Calculated properties

orthorhombic Ca₃Cu₂Si₃ (Cmcm, #63) | r2SCAN meta-GGA | C44: 40.4 GPa | C55: 50.6 GPa | C66: 36.1 GPa